{"formula": "SrMgLaIn", "case": "(110) film, about 14 Å thick", "xc": "DFT-PBEsol", "lattice parameter a [Å]": 5.574, "unit-cell parameter b [Å]": 8.154, "mean NN distance [Å]": 3.326, "thickness d from the bottommost to the topmost atom [Å]": 11.58}
{"formula": "SnSbAs2", "sg": "Cm", "xc": "r2SCAN+rVV10", "5s-projected local density of states at the Fermi level per eV per tin atom": 0.15, "5p-projected local density of states at the Fermi level per eV per tin atom": 0.24, "5s-projected local density of states at the Fermi level per eV per antimony atom": 0.085, "5p-projected local density of states at the Fermi level per eV per antimony atom": 0.31, "4s-projected local density of states at the Fermi level per eV per arsenic atom": 0.040, "4p-projected local density of states at the Fermi level per eV per arsenic atom": 0.32}
{"formula": "strontium cadmium oxide (SrCd2O3)", "sg": "Cmmm", "xc": "DFT-r2SCAN", "min. optical phonon freq. at Γ (imag. as negative) [cm-1]": -157.1}
{"formula": "Hf4C2BiAs", "sg": "P-6m2", "xc": "DFT-r2SCAN", "D(E_F) with spin-orbit interaction [per eV per atom]": 0.41}
{"formula": "indium gallium oxide (In2Ga3O7)", "sg": "C2/m", "xc": "DFT-r2SCAN", "density [g/cm^3]": 6.45, "energy relative to the most stable decomposition products [meV atom⁻¹]": 52, "E_coh per atom [eV per atom]": 4.66}
{"formula": "hafnium manganese silicide (Hf24MnSi15)", "sg": "Imm2", "xc": "DFT-PBEsol", "atomic volume [Å3/atom]": 17.6}
{"formula": "CaPS4", "sg": "P-1", "xc": "r2SCAN+rVV10", "effective mass of holes at an angle of 19° to [111] [m₀]": 1.8, "hole mass 28° off the (010) normal [m₀]": 5.0, "effective mass of holes at an angle of 13° to [1−1−1] [m₀]": 12}
{"formula": "Bi4Te5S", "sg": "Cm", "case": "n-type conduction", "xc": "HSE06+SOC", "Seebeck coefficient (1e+18 cm⁻³ doping, 600 K) [μV/K]": -21, "Seebeck coefficient (1e+19 cm⁻³ doping, 600 K) [μV/K]": -71, "Seebeck coefficient (1e+20 cm⁻³ doping, 600 K) [μV/K]": -78}